r2SCAN meta-GGA run on alpha-OsP4 finished: shear modulus = 125 GPa, Young's modulus = 303 GPa, Poisson ratio = 0.21, density = 6.72 g/cm³, hydrostatic bulk modulus = 177 GPa, universal anisotropy index = 0.42 [experimental value: density = 6.78 g/cm³ (r (CdP4 type), 298 K, X-ray density)]
r²SCAN+U run on tetragonal V5Cs2O13 [I4mm] finished: shear modulus = 16.9 GPa, Young's modulus = 39.0 GPa, Poisson ratio = 0.15, density = 3.38 g/cm³, hydrostatic bulk modulus = 16.0 GPa, universal anisotropy index = 1.4 [experimental value: density = 3.39 g/cm³ (tetragonal)]
r²SCAN+rVV10 run on monoclinic C14H10ClN3S2 [P2_1] finished: shear modulus = 5.7 GPa, Young's modulus = 15.0 GPa, Poisson ratio = 0.33, density = 1.59 g/cm³, hydrostatic bulk modulus = 13.4 GPa, universal anisotropy index = 3.9
r2SCAN meta-GGA run on orthorhombic Ta4HfB6 [Cmmm] finished: shear modulus = 235 GPa, Young's modulus = 556 GPa, Poisson ratio = 0.18, density = 13.5 g/cm³, hydrostatic bulk modulus = 291 GPa, universal anisotropy index = 0.10
r2SCAN meta-GGA run on orthorhombic In5ZnSc2 [Amm2] finished: shear modulus = 26.9 GPa, Young's modulus = 71.4 GPa, Poisson ratio = 0.33, density = 6.99 g/cm³, hydrostatic bulk modulus = 68.2 GPa, universal anisotropy index = 0.16
r2SCAN meta-GGA run on Ni2PdPtGe2 [P4mm] finished: shear modulus = 52.8 GPa, Young's modulus = 145 GPa, Poisson ratio = 0.37, density = 11.5 g/cm³, hydrostatic bulk modulus = 189 GPa, universal anisotropy index = 0.50
r2SCAN meta-GGA run on monoclinic RbNbO8P2 [P2_1/c] finished: shear modulus = 20.8 GPa, Young's modulus = 51.9 GPa, Poisson ratio = 0.25, density = 3.27 g/cm³, hydrostatic bulk modulus = 34.1 GPa, universal anisotropy index = 1.3
r2SCAN meta-GGA run on InGaTe3 [Cc] finished: shear modulus = 14 GPa, Young's modulus = 36 GPa
r²SCAN+rVV10 run on hexagonal Hf3Rb2Te7 [P6_3/m] finished: shear modulus = 12 GPa, Young's modulus = 31 GPa
r2SCAN meta-GGA run on Hf4ZrCu [P4/mmm] finished: shear modulus = 48.5 GPa, Young's modulus = 127 GPa, Poisson ratio = 0.31, density = 11.6 g/cm³, hydrostatic bulk modulus = 109 GPa, universal anisotropy index = 0.57
r2SCAN meta-GGA run on tetragonal Cu13Mg3 [P4mm] finished: shear modulus = 51.4 GPa, Young's modulus = 135 GPa, Poisson ratio = 0.31, density = 7.45 g/cm³, hydrostatic bulk modulus = 122 GPa, universal anisotropy index = 1.9
r²SCAN+rVV10 run on Pb3SnTe4 [Pm-3m] finished: shear modulus = 28.4 GPa, Young's modulus = 70.3 GPa, Poisson ratio = 0.24, density = 7.72 g/cm³, hydrostatic bulk modulus = 45.1 GPa, universal anisotropy index = 2.5
r2SCAN meta-GGA run on orthorhombic WTiB4 [Immm] finished: shear modulus = 227 GPa, Young's modulus = 545 GPa, Poisson ratio = 0.20, density = 8.89 g/cm³, hydrostatic bulk modulus = 304 GPa, universal anisotropy index = 0.19
r2SCAN meta-GGA run on orthorhombic NiZr2Si [Amm2] finished: shear modulus = 66 GPa, Young's modulus = 171 GPa
r²SCAN+rVV10 run on hexagonal ordered InW1.5Mo1.5S3 [P-6] finished: shear modulus = 25 GPa, Young's modulus = 64 GPa
r2SCAN meta-GGA run on trigonal Al6Cu3Fe [P3m1] finished: shear modulus = 83 GPa, Young's modulus = 201 GPa
r2SCAN meta-GGA run on tetragonal Sn3ZnRh4La2 [P-4m2] finished: shear modulus = 20.8 GPa, Young's modulus = 59.0 GPa, Poisson ratio = 0.42, density = 8.73 g/cm³, hydrostatic bulk modulus = 118 GPa, universal anisotropy index = 0.29
r2SCAN meta-GGA run on orthorhombic AgNa2As [Cmcm] finished: shear modulus = 18.6 GPa, Young's modulus = 46.9 GPa, Poisson ratio = 0.26, density = 4.18 g/cm³, hydrostatic bulk modulus = 31.8 GPa, universal anisotropy index = 1.3
r2SCAN meta-GGA run on tetragonal HgCu2O4 [I4_1/amd] finished: shear modulus = 16.2 GPa, Young's modulus = 45.0 GPa, Poisson ratio = 0.39, density = 7.47 g/cm³, hydrostatic bulk modulus = 59.6 GPa, universal anisotropy index = 20
r2SCAN meta-GGA run on orthorhombic PtYCaSi3 [Imm2] finished: shear modulus = 44.8 GPa, Young's modulus = 117 GPa, Poisson ratio = 0.30, density = 5.74 g/cm³, hydrostatic bulk modulus = 94.8 GPa, universal anisotropy index = 0.99
r2SCAN meta-GGA run on Ca2Cu3AgP4 [P-4m2] finished: shear modulus = 33.5 GPa, Young's modulus = 89.9 GPa, Poisson ratio = 0.34, density = 5.03 g/cm³, hydrostatic bulk modulus = 95.3 GPa, universal anisotropy index = 0.34
r2SCAN meta-GGA run on hexagonal TaLaB4 [P6/mmm] finished: shear modulus = 204 GPa, Young's modulus = 459 GPa, Poisson ratio = 0.13, density = 9.02 g/cm³, hydrostatic bulk modulus = 205 GPa, universal anisotropy index = 0.13
r²SCAN+rVV10 run on hexagonal RbBC8 [P-62m] finished: shear modulus = 63 GPa, Young's modulus = 154 GPa
r2SCAN meta-GGA run on tetragonal Ir4ScCa2Ge3 [P-4m2] finished: shear modulus = 51.9 GPa, Young's modulus = 138 GPa, Poisson ratio = 0.33, density = 9.98 g/cm³, hydrostatic bulk modulus = 138 GPa, universal anisotropy index = 0.33